r²SCAN gives AuSc2N (space group Cmcm, No. 63) a shortest Sc–N distance of 2.16 Å and a nearest-neighbour spacing d(Au–Au) of 2.79 Å.
r²SCAN predicts that Al3AuLa4 (space group P4/mmm, No. 123) has an absorption cross section per unit volume of a small sphere in water from 400 to 700 nm of 16 μm²/μm³ and an absorption cross section per unit volume of a small sphere in water from 700 to 1350 nm of 4.0 μm²/μm³.
rVV10 predicts that PbSn2GeSe2Te2 (space group Pm, No. 6) (+0.8% (001) biaxial strain) has a mean atomic volume of 31.4 Å³/atom.
r2SCAN+rVV10 with HSE06 band edges gives a hexagonal BeO(0001)A/rhombohedral MoS2(0001) heterostructure a VBO (BeO relative to MoS2) of -1.87 eV and a CBO (BeO relative to MoS2) of 6.32 eV.